Calculated properties

| crystal | symmetry | functional | volume of the unit cell [Å³] | number of atoms in the cell | volume per atom [Å³] |
|---|---|---|---|---|---|
| WGaI6 | F-43m | SOGGA | 1222 | 32 | 38.18 |